With DFT (PBEsol), we obtain for Pb4Sn4S4Te3Se [Cm] (remark: doubtful: the cell and its end members may not have kept one structure) an energy of mixing from PbSnSSe and PbSnSTe in the R-3m structure of 3.756 meV/atom.